Calculated properties

Q: What does MACE-MPA-0 (machine-learned potential) give for monoclinic Ag2 Hf2 Nb1 O10 P1 (space group C2)?
A: The highest Γ-point phonon frequency of the simulation cell is 949.3 cm-1.

Task: estimate the r²SCAN result for orthorhombic bismuth palladium iridium oxide (BiPdIr2O6) (space group Cmmm).
Answer: crystal density 10.89 g cm⁻³, E_coh 4.66 eV per atom and DOS at E_F 0.443 per eV per atom

Task: estimate the GGA-PBEsol result for hexagonal C2 Si1 Ti1 (space group P63mc).
Answer: average volume per atom 12 A^3/atom

Q: What does r²SCAN with HSE06 band edges give for a P-on-Al antisite defect (PAl) in orthorhombic gallium aluminum phosphide (GaAl4P5) (space group Imm2) (Wyck. 4d, x/a = 0, y/b = 0.4, z/c = 0)?
A: The unpaired-electron count n_unp at a net charge of +2 is 0.00, the unpaired-electron count n_unp at a net charge of +1 is 1, the unpaired-electron count n_unp at a net charge of 0 is 0.00 and the unpaired-electron count n_unp at a net charge of -1 is 1.

Q: What does r²SCAN give for Ta2WBe2 (space group P4/mbm)?
A: The unscreened free-electron (Drude) plasma energy is 4.66 eV, the lowest of the three principal unscreened plasma energies is 4.01 eV, the energy of the lowest plasmon mode is 21.98 eV, the opaque-surface solar absorptance α_sol is 44 %, the luminous transmittance T_lum for a 10 nm thin film is 27 % and the width of the hyperbolic region is 0.00 eV.

Task: estimate the r²SCAN result for monoclinic sodium chromium titanium sulfide (Na2CrTi2S6) (space group C2/m).
Answer: saturation magnetic polarisation J_s 0.22 T

Task: estimate the r²SCAN+rVV10 result for Nb2Se(100) [C2/m]/NbIr3(110) [Pm-3m].
Answer: interface separation energy 3.44 J/m², minimum distance across the interface d_min 2.53 Å and work function of Nb2Se minus that of NbIr3 -0.592 eV

Q: What does r²SCAN give for orthorhombic scandium vanadium oxide (ScVO4) (space group Cmcm) (at T = 600 K)?
A: The lattice thermal conductivity along the a axis is 6.0 W m⁻¹ K⁻¹, the lattice thermal conductivity κ_l in the b direction is 3.7 W m⁻¹ K⁻¹ and the lattice thermal conductivity along the c axis is 5.2 W m⁻¹ K⁻¹.

Q: What does r²SCAN give for tetragonal Fe6CoAl intermetallic (space group P4/mmm)?
A: The average QTAIM atomic volume of Fe is 12.5 Å3, the average QTAIM atomic volume of Co is 11.8 Å3 and the average QTAIM atomic volume of Al is 7.9 Å3.

Q: What does r²SCAN give for ScMgZnIn (space group Pmmm)?
A: The formation enthalpy is -0.3 eV per atom.

Task: estimate the r²SCAN result for orthorhombic Mg1 O4 Te1 (space group Pnc2).
Answer: calculated electronic band gap E_g in the nonpolar reference state 2.03 eV

Q: What does MACE-MPA-0 (machine-learned potential) give for trigonal rubidium mercury bismuth bromide (RbHgBiBr6) (space group P312)?
A: The elastic stiffness coefficient c44 is 4.20 GPa, the Poisson's ratio (Voigt–Reuss–Hill average) is 0.304, the aggregate compressional wave velocity V_P is 1.840 km/s, the transverse acoustic velocity v_T in polycrystalline form is 0.976 km/s and the Debye temperature Θ_D from the average sound velocity is 93.29 K.